Ba2SrIn2 in P-3m1; DFT (r2SCAN); imaginary dielectric function ε2 (interband only) at 0.5 eV 62; imaginary dielectric function ε2 (interband only) at 0.75 eV 29; imaginary dielectric function ε2 (interband only) at 1 eV 23; imaginary dielectric function ε2 (interband only) at 1.25 eV 22; imaginary dielectric function ε2 (interband only) at 1.5 eV 23; imaginary dielectric function ε2 (interband only) at 2 eV 13
Ca5B3N6 in Im-3m; DFT (r2SCAN); imaginary dielectric function ε2 (interband only) at 0.5 eV 20; imaginary dielectric function ε2 (interband only) at 0.75 eV 4.5; imaginary dielectric function ε2 (interband only) at 1 eV 1.5; imaginary dielectric function ε2 (interband only) at 1.25 eV 1.3; imaginary dielectric function ε2 (interband only) at 1.5 eV 0.71; imaginary dielectric function ε2 (interband only) at 2 eV 0.55
BiPtSe in P3m1; DFT (r2SCAN); imaginary dielectric function ε2 (interband only) at 3 eV 13; imaginary dielectric function ε2 (interband only) at 5 eV 7.4
WPd4Au in Pmmm; DFT (r2SCAN); imaginary dielectric function ε2 (interband only) at 3 eV 21; imaginary dielectric function ε2 (interband only) at 5 eV 5.9
ZrInSb in P4/nmm; r²SCAN+rVV10; imaginary dielectric function ε2 (interband only) at 0.5 eV 22; imaginary dielectric function ε2 (interband only) at 0.75 eV 27; imaginary dielectric function ε2 (interband only) at 1 eV 30; imaginary dielectric function ε2 (interband only) at 1.25 eV 26; imaginary dielectric function ε2 (interband only) at 1.5 eV 34; imaginary dielectric function ε2 (interband only) at 2 eV 35
NiRhCu2 in P4mm; DFT (r2SCAN); imaginary dielectric function ε2 (interband only) at 0.5 eV 85; imaginary dielectric function ε2 (interband only) at 0.75 eV 83; imaginary dielectric function ε2 (interband only) at 1 eV 60; imaginary dielectric function ε2 (interband only) at 1.25 eV 48; imaginary dielectric function ε2 (interband only) at 1.5 eV 36; imaginary dielectric function ε2 (interband only) at 2 eV 22
La2IrCuGe4 in Amm2; DFT (r2SCAN); imaginary dielectric function ε2 (interband only) at 3 eV 13; imaginary dielectric function ε2 (interband only) at 5 eV 9.5
La6SeCl8 in R-3; r²SCAN+rVV10; imaginary dielectric function ε2 (interband only) at 0.5 eV 20; imaginary dielectric function ε2 (interband only) at 0.75 eV 6.9; imaginary dielectric function ε2 (interband only) at 1 eV 5.4; imaginary dielectric function ε2 (interband only) at 1.25 eV 4.8; imaginary dielectric function ε2 (interband only) at 1.5 eV 7.7; imaginary dielectric function ε2 (interband only) at 2 eV 9.3